DFT results

compound, symmetry, system, method, result
YAuSb, P3m1, -, r2SCAN+rVV10, mean net atomic charge of Y from Bader analysis 1.77 e; mean net atomic charge of Au from Bader analysis -1.23 e; mean net atomic charge of Sb from Bader analysis -0.53 e
Li₃LaTe₃, R3̄, at a temperature of 300 K, r2SCAN+rVV10, 3rd-order/2nd-order force ratio in percent for thermal displacements with classical statistics 24; % of heat-carrying phonon scattering from 4ph processes 8; percentage of κ_lat carried by phonon coherences 4
ordered Mg₀.₅Hg₀.₅S₀.₂₅Se₀.₇₅, P3m1, -, DFT (r2SCAN), average electron effective mass 0.09 m_e
AgBiP2S6, P-1, "(10-1) surface, ending in S over S, S, S and AgBi", r2SCAN+rVV10, average surface stress (f_xx + f_yy)/2 (positive in tension) 0.3 N/m